crystal  space group  functional  remark  B/G ratio  longitudinal wave speed cL [km s⁻¹]  shear-wave speed cs [km s⁻¹]  average elastic wave velocity vm [km s⁻¹]  TD [K]  κ_min [W/(m K)]
YNi3CuAl intermetallic  P2/m  DFT (r2SCAN)  metallic, and in good metals electrons carry most of the heat  2.07  5.77  3.13  3.49  430  1.1
Mg8IrSn2 intermetallic  Immm  DFT (r2SCAN)  metallic, and in good metals electrons carry most of the heat  2.21  4.36  2.32  2.59  279  0.65
BaSr3Ag2  C2/m  DFT (r2SCAN)  metallic, and in good metals electrons carry most of the heat  1.89  2.71  1.51  1.68  143  0.26
Y4Ga12Sn  Im-3m  DFT (r2SCAN)  metallic, and in good metals electrons carry most of the heat  3.27  4.01  1.87  2.10  231  0.59